Computed values

compound & space group & case & functional & remark & result \\
\hline
Pd(001) deposited on LaGaO$_3$(100) & - & - & r²SCAN+rVV10 & - & interfacial distance 1.69 Å \\
thorium nitride bromide (ThNBr) & P4/nmm & substitutional Mn on the Th site (Mn$_{\mathrm{Th}}$), under the most favorable growth conditions for the defect & r²SCAN+rVV10 with HSE06 band edges & further charges may be stable & defect formation energy ΔH$_D$,q (q = +3, E$_F$ = E$_V$) 1.82 eV; defect formation energy ΔH$_D$,q (q = +2, E$_F$ = E$_V$) 1.61 eV; defect formation energy ΔH$_D$,q (q = 0, E$_F$ = E$_V$) 2.51 eV; defect formation energy ΔH$_D$,q (q = -1, E$_F$ = E$_V$) 3.00 eV; defect formation energy ΔH$_D$,q (q = -2, E$_F$ = E$_V$) 5.84 eV \\
KRhSe$_2$ & R$\bar{3}$m & - & DFT (PBEsol) & - & volume per atom 22 Å³/atom \\
Pb2O3 & Pnma & (001) surface, 8.8 Å film & r²SCAN+rVV10 & - & surface ionization potential (IP) 5.3 eV \\
calcium selenite (CaSeO$_3$) & P2$_1$ & - & r2SCAN meta-GGA & - & shear modulus G 15.1 GPa; Young's modulus 37.1 GPa; negative ratio of transverse to axial strain 0.23; density 3.31 g/cm^3; hydrostatic bulk modulus 16.8 GPa; universal anisotropy index (5G_V/G$_R$ + K$_V$/K$_R$ − 6) 2.8 \\
Tl$_3$Sc$_3$PaS$_8$ & R$\bar{3}$m & at 600 kelvin & r²SCAN+rVV10 & - & median group velocity v$_g$ of the heat carriers in the direction of maximum thermal conductivity 1.3 km/s; median τ$_{ph}$ (heat carriers, highest-κ direction) 1.7 ps \\
BeGeAs$_2$ & I$\bar{4}$2d & native Ge interstitial (Ge$_{\mathrm{i}}$), under the most favorable growth conditions for the defect & r²SCAN with HSE06 band edges & - & defect formation energy ΔH$_D$,q (q = -2, E$_F$ = E$_V$) 6.89 eV \\
CuNbO$_3$ (001) & C2/m & on: cation & r2SCAN meta-GGA & - & CO adsorption energy at a metal or metalloid cation site -1.49 eV \\
ScTiRuO6 & P-31c & - & r2SCAN meta-GGA & - & shear modulus G 89.9 GPa; Young's modulus 232 GPa; negative ratio of transverse to axial strain 0.29; density 4.82 g/cm^3; hydrostatic bulk modulus 181 GPa; universal anisotropy index (5G_V/G$_R$ + K$_V$/K$_R$ − 6) 0.27 \\
AgHf2TeO8 & Cmmm & - & r2SCAN meta-GGA & - & Ag-projected ⟨ω$_{ph}$⟩ 155 cm⁻¹; Hf-projected ⟨ω$_{ph}$⟩ 151 cm⁻¹; Te-projected ⟨ω$_{ph}$⟩ 262 cm⁻¹; O-projected ⟨ω$_{ph}$⟩ 446 cm⁻¹ \\
Y$_2$N & I4$_1$/amd & - & r2SCAN meta-GGA & - & lowest optical phonon frequency at Γ (imaginary shown as negative) 129.9 cm⁻¹ \\
barium molybdate (BaMoO$_4$) & Pnma & - & r2SCAN meta-GGA & - & electron m* (∥ b) 5.0 mₑ; conduction-band effective mass along a 6.0 mₑ; electron effective mass along the c axis 11 mₑ \\
Ir2PdZn9 & P4/mmm & - & r2SCAN meta-GGA & - & wavelength of the reflectance dip 420 nm; dip reflectance 38 % \\
GaAlNAs & P222$_1$ & biaxially strained by +1% in the (010) plane & HSE06 hybrid DFT & - & calculated bandgap 0.0 eV \\
V$_7$Hg$_2$ & I4/mmm & - & r2SCAN meta-GGA & - & volume per atom 15 Å³/atom \\
Sr2PdAu4Sn3 & P-4m2 & - & r2SCAN meta-GGA & - & principal EFG component V$_{zz}$ at the Sr site 1.01 ×10²¹ V/m²; EFG asymmetry (Sr) 0.28; modulus of the strontium nuclear quadrupole coupling e²Qq/h 7.44 MHz; highest NQR transition frequency for Sr 1.23 MHz; principal EFG component V$_{zz}$ at the Pd site 2.31 ×10²¹ V/m²; EFG asymmetry (Pd) 0.00 \\
LaRh$_2$Si & Cmcm & - & r2SCAN meta-GGA & - & reflectivity (450 nm) 51 %; reflectivity (550 nm) 51 %; reflectivity (633 nm) 52 %; reflectivity (650 nm) 53 % \\
SrYPt$_4$Si$_4$ & P4mm & - & r2SCAN meta-GGA & - & plasma frequency ω$_p$ 4.67 eV; root mean square (RMS) electron velocity on the Fermi surface 5.96 ×10⁵ m/s; ρ$_{0λ}$ product 13.9 ×10⁻¹⁶ Ω m²; lowest free-carrier plasma energy 2.04 eV; maximum plasma energy ħω_p 5.54 eV; ρλ product along the best axis 9.93 ×10⁻¹⁶ Ω m² \\
Ca4LaTe5 & I4/mmm & - & Meep, on r²SCAN+rVV10 & - & WGP ER (λ = 193 nm) 24.7 dB; wire grid polarizer transmission (193 nm) 29 % \\
Ra$_4$CaCu$_2$O$_6$(CO$_3$) & Amm2 & - & r²SCAN+U & - & average Bader volume of Ra 27.6 Å³; average Bader volume of Ca 10.8 Å³; average Bader volume of Cu 15.5 Å³; average Bader volume of C 3.5 Å³; average Bader volume of O 14.5 Å³ \\
ZrRuTe & F$\bar{4}$3m & - & SCAN+rVV10 & - & directionally averaged hole effective mass (harmonic mean) 0.669 mₑ \\
Ga$_3$Al$_2$N$_3$As$_2$ & R3m & - & PET-OMAD-S (machine-learned potential) & - & volume per atom 15 Å³/atom \\
Zr2TaFe8Al & R3m & - & r2SCAN meta-GGA & - & plasma frequency ω$_p$ 2.98 eV; root mean square (RMS) electron velocity on the Fermi surface 2.97 ×10⁵ m/s; ρ$_{0λ}$ product 17.8 ×10⁻¹⁶ Ω m²; lowest free-carrier plasma energy 2.82 eV; maximum plasma energy ħω_p 3.06 eV; ρλ product along the best axis 16.7 ×10⁻¹⁶ Ω m² \\
Na2Ca3Ta2O9 & R32 & - & HSE06 hybrid DFT & - & calculated direct gap E$_g$^dir 5.37 eV; calculated E$_g$^SOC 5.24 eV; calculated minimum direct band gap with spin-orbit coupling 5.37 eV \\
LiAuF4 & C2/c & - & r2SCAN meta-GGA & - & shear modulus G 17.0 GPa; Young's modulus 43.2 GPa; negative ratio of transverse to axial strain 0.27; density 6.05 g/cm^3; hydrostatic bulk modulus 26.3 GPa; universal anisotropy index (5G_V/G$_R$ + K$_V$/K$_R$ − 6) 2.1 \\
CaMg$_2$Sn$_3$ & Cmmm & - & r2SCAN meta-GGA & - & N(E$_F$) with SOC 0.37 per eV per atom \\
Zr$_2$MoAu & Fm$\bar{3}$m & biaxially strained by +1% in the (001) plane & r²SCAN+D3(BJ)-ATM+SOC & - & near-Fermi-level density of states (DOS, window half-width ≈ 0.2 eV) 0.780 states/eV per atom; avg. Fermi velocity v$_F$ 3.957 10⁵ m/s; strain energy 2.133 meV atom⁻¹; half-trace of the in-plane stress tensor (compression negative) 1.873 GPa \\
Zr$_2$ON$_2$ & I4/mmm & - & r2SCAN meta-GGA & - & energy separation between the two highest valence bands 1.27 eV \\
NaYRuH$_6$ & F$\bar{4}$3m & native Y interstitial (Y$_{\mathrm{i}}$), under the most favorable growth conditions for the defect & r²SCAN with HSE06 band edges & further charges may be stable & formation energy with the Fermi level at midgap -0.73 eV \\
AgInAl$_4$Se$_8$ & C2 & - & r²SCAN+rVV10 and r²SCAN & - & C$_{46}$ 0.3 GPa \\
WBC & Pnma & - & HSE06 hybrid DFT & - & B (HSE06) 377 GPa; HSE06 shear modulus G 259 GPa; elastic modulus E at the HSE06 level 633 GPa \\
K2Fe(PO4)2 & P-3 & - & r²SCAN+U & - & 3p orbital population per K atom (occupied states) 6.0; occupied K 3p band center relative to the valence band maximum -11.30 eV; 3d orbital population per Fe atom (occupied states) 5.6; occupied Fe 3d band center relative to the valence band maximum -5.72 eV; 3p orbital population per P atom (occupied states) 1.0; occupied P 3p band center relative to the valence band maximum -4.68 eV \\